With PBEsol+DMFT, we obtain for Fe3Se4 [P63/m] an electronic heat capacity coefficient of 63.581 mJ/(mol K²).
Calculations on Ce2Zn5Pb [Cmcm] with r2SCAN yield an energy above hull (E_hull) of 0.0 meV atom⁻¹, a cohesive energy Ec of 2.69 eV per atom, a density of states at the Fermi level of 0.55 per eV per atom, a γ_bare of 10.32 mJ/(mol K²), a density of 7.94 g/cm3 and a ΔEf with SOC of -0.430 eV per atom.
With r2SCAN, we obtain for Cu₃Sn₄ [C2/m] an energy above hull (E_hull) of 78 meV atom⁻¹, a cohesive energy Ec of 3.45 eV per atom, a density of states at the Fermi level of 0.33 per eV per atom, a γ_bare of 5.46 mJ/(mol K²), a density of 8.02 g/cm3 and a ΔEf with SOC of 0.081 eV per atom.
With PBEsol+DMFT, we obtain for ScV₃B₈ [P6/mmm] an electronic heat capacity coefficient of 9.84 mJ/(mol K²).